First-principles data

Ba2ThTiO6 (Fm-3m) was studied in HSE, where its unit cell volume equals 614.8 Å³ and its number of atoms in the cell equals 40. YFe₂O₄ (R3̄m) was studied in r2SCAN+U, where its conventional cell volume (hexagonal axes) equals 265.0 Å³, its number of atoms in the cell equals 21 and its volume per atom equals 12.62 Å³. LaHfAgN (Cmcm) was studied in r²SCAN, where its conventional cell volume (16 atoms) equals 307.2 Å³. Na2SrP4O12 (C2) was studied in HSE, where its conventional cell volume (38 atoms) equals 592.0 Å³ and its volume per atom equals 15.58 Å³. Within r²SCAN, Au₁₄GaSb (Amm2) is found to have a conventional cell volume of 583.0 Å³ and a number of atoms in the cell of 32. Within HSE, ZrIrRhIn (I-4m2) is found to have a unit cell volume (Z = 2) of 134.6 Å³ and a volume per atom of 16.83 Å³. CsRb₂CrF₇ (P4/mbm) was studied in PBE+U, where its unit cell volume (Z = 2) equals 424.8 Å³. tungstia (P2₁/c) was studied in r2SCAN+U, where its conventional cell volume equals 211.7 Å³ and its number of atoms in the cell equals 16. zinc-blende gallium monophosphide was studied in optB88-vdW, where its unit cell volume equals 168.2 Å³ and its number of formula units Z equals 4. Within r2SCAN-L, BaCa (Fd-3m) is found to have a unit cell volume of 810.4 Å³, a number of formula units Z of 8 and a volume per atom of 50.65 Å³. Within r²SCAN, rutile tin(IV) oxide is found to have a volume of the conventional unit cell (6 atoms) of 72.66 Å³. Ti₆Ga₂Ge (P6̄2m) was studied in r²SCAN, where its unit cell volume (Z = 1) equals 147.9 Å³. Within r2SCAN+rVV10, Cd3BeS4 (Pmn21) is found to have a volume of the conventional unit cell of 348.6 Å³, a number of atoms in the cell of 16 and a volume per atom of 21.79 Å³. Within GGA-PBE, aluminum orthotantalate (P4̄m2) is found to have a cell volume (6 atoms) of 60.56 Å³. NaCuTe (P6₃/mmc) was studied in r2SCAN+rVV10, where its unit cell volume equals 139.6 Å³ and its number of formula units Z equals 2. Within WC, Ca₃Hf₃Sb₂P₄ (P1̄) is found to have a unit cell volume (12 atoms) of 268.0 Å³. Within r2SCAN+rVV10, TbMgSb (I4/mmm) is found to have a unit-cell volume of 296.9 Å³ and a number of atoms in the cell of 12. Within PET-OMAD-S (machine-learned potential), CaCuO₂ (P4/mmm) is found to have a unit cell volume (Z = 1) of 45.92 Å³. Pb₂Sn₆Se₇S (Cm) was studied in r2SCAN+rVV10, where its cell volume V (32 atoms) equals 862.6 Å³ and its volume per atom equals 26.96 Å³. Within N12, LuAuO₂ (P6₃/mmc) is found to have a cell volume (Z = 2) of 124.2 Å³. Within GGA-PBEsol, α-cristobalite silicon(IV) oxide is found to have a unit cell volume of 152.6 Å³ and a number of formula units Z of 4. HfZrSi₂ (Amm2) was studied in r²SCAN, where its volume of the unit cell (8 atoms) equals 137.9 Å³. Within SevenNet-l3i5 (machine-learned potential), YScAg₂Ge₂ (P3m1) is found to have a unit cell volume of 121.8 Å³ and a number of formula units Z of 1. Within HSE, CsGaF₄ (P4/mmm) is found to have a unit cell volume of 99.85 Å³ and a number of atoms in the cell of 6.